HfSeI2 [R3m]
functional: vdW-DF2
conventional cell volume (hexagonal axes, Z = 3): 472.7 Å³

LiHF2 (lithium hydrogen difluoride) [P4/mmm]
functional: PBE
cell volume: 48.58 Å³
number of atoms in the cell: 4
volume per atom: 12.14 Å³

TiSn3C4 [R3m]
functional: PBEsol
unit-cell volume (hexagonal axes, 24 atoms): 363.0 Å³
volume per atom: 15.13 Å³

gamma titanium monoaluminide
functional: rev-vdW-DF2
volume of the conventional unit cell (2 atoms): 32.00 Å³

K2HgSe2 [I4/mmm]
functional: LDA
volume of the conventional unit cell: 342.8 Å³
number of formula units Z: 2

InGaAl2P4 [Pm]
functional: MACE-MPA-0 (machine-learned potential)
unit cell volume: 177.8 Å³
number of formula units Z: 1

Au2HgSiS2Se2 [C2]
functional: r²SCAN
unit cell volume: 413.7 Å³
number of formula units Z: 2
volume per atom: 25.86 Å³

Hg5S4Se [I-4m2]
functional: PBEsol
volume of the unit cell (20 atoms): 524.0 Å³

Ca2Ag3Ga [R-3m]
functional: r²SCAN
unit-cell volume (hexagonal axes, Z = 3): 385.3 Å³

Mo3Sb [Pm-3n]
functional: r2SCAN+SOC
cell volume: 131.9 Å³
number of formula units Z: 2

InYO2 [P6_3/mmc]
functional: SCAN
unit cell volume (8 atoms): 133.0 Å³

1T-hafnium disulphide
functional: r2SCAN+D3(BJ)-ATM
unit-cell volume: 67.67 Å³
number of atoms in the cell: 3
volume per atom: 22.56 Å³

RbMgCl3·6H2O [C2/c]
functional: r²SCAN
conventional cell volume: 1183 Å³
number of atoms in the cell: 92

PdCu6Au6Zn3 [P4/mmm]
functional: r²SCAN
unit cell volume: 229.1 Å³
number of atoms in the cell: 16
volume per atom: 14.32 Å³

SrLaSbS [R3m]
functional: r²SCAN
cell volume V (hexagonal axes, Z = 3): 382.9 Å³

CdZn4Te5 [I-4m2]
functional: LDA
volume of the unit cell (20 atoms): 577.1 Å³

W3N5 [C2]
functional: r²SCAN
unit cell volume (Z = 4): 440.3 Å³
volume per atom: 13.76 Å³

Mg2Pb3SnS6 [P3m1]
functional: PET-OMAD-S (machine-learned potential)
unit cell volume (12 atoms): 269.4 Å³

hcp scandium
functional: revPBE
unit cell volume: 50.56 Å³
number of atoms in the cell: 2
volume per atom: 25.28 Å³

B1 sodium hydride
functional: SevenNet-l3i5 (machine-learned potential)
unit-cell volume: 112.3 Å³
number of formula units Z: 4

SnWO4 [Ama2]
functional: r²SCAN
unit cell volume: 330.5 Å³
number of atoms in the cell: 24

Hg2Zn5Se7 [I-4m2]
functional: HSE12s+SOC
volume of the unit cell (28 atoms): 693.0 Å³
volume per atom: 24.75 Å³

WSb2 [Pnnm]
functional: r²SCAN
volume of the unit cell: 138.2 Å³
number of atoms in the cell: 6

SrTi2Ge2 [I4/mmm]
functional: r²SCAN
volume of the conventional unit cell: 219.5 Å³
number of atoms in the cell: 10